DFT results

[r2SCAN] orthorhombic SnSiP₃ in Pnma: formation energy = -0.1 eV/atom
[optB88-vdW] tetragonal Cu₃Te₂ in P4mm: formation energy = 0.0 eV/atom